Simulation summary

## Ce₂Pt₈B in Amm2
r²SCAN results
volume of the unit cell (22 atoms): 387.4 Å³
volume per atom: 17.61 Å³

## B₅Al₂P₄As₃ in R3m
r²SCAN results
volume of the unit cell (hexagonal axes, 42 atoms): 624.9 Å³

## LiSr₄B₃N₆ in Im3̄m
r²SCAN+rVV10 results
volume of the unit cell: 408.0 Å³
number of atoms in the cell: 28

## Cu₃VSSe₃ in R3m
PET-OMAD-S+D3(BJ) (machine-learned potential) results
volume of the unit cell (hexagonal axes, Z = 3): 458.5 Å³

## B5N3As2 in Imm2
GFN1-xTB (tight binding) results
volume of the unit cell: 171.8 Å³
number of atoms in the cell: 20
volume per atom: 8.589 Å³

## NaFeCrO5 in C2/c
r²SCAN+U results
volume of the unit cell: 392.6 Å³
number of formula units Z: 4

## KFeO₂ in Pbca
B3LYP results
volume of the unit cell (Z = 16): 1034 Å³

## Mg₃WP₄ in P1̄
r²SCAN+rVV10 results
volume of the unit cell: 1178 Å³
number of atoms in the cell: 64
volume per atom: 18.40 Å³

## Lu6CN2 in C2/m
HISS results
volume of the unit cell (18 atoms): 348.2 Å³

## LaMnO₃ in P4/mbm
r²SCAN results
volume of the unit cell (10 atoms): 119.3 Å³
volume per atom: 11.93 Å³

## TmPt₂ in Fd3̄m
PET-OMat (a learned potential that was trained on PBE), at its own relaxed structure and not DFT's results
volume of the unit cell: 445.7 Å³
number of atoms in the cell: 24

## Zr₅Fe₃ in P4/mmm
r²SCAN results
volume of the unit cell (8 atoms): 146.2 Å³

## Hg₄ThSe₇ in C2
r²SCAN+rVV10 results
volume of the unit cell: 1425 Å³
number of formula units Z: 4

## InGaSb₂ in P4/mmm
PBE results
volume of the unit cell: 108.9 Å³
number of formula units Z: 1

## PdPt7Ge2Bi2 in I4/mmm
r²SCAN results
volume of the unit cell (24 atoms): 469.2 Å³

## TiCrN₂ in P4/mmm
PBEsol results
volume of the unit cell: 35.69 Å³
number of formula units Z: 1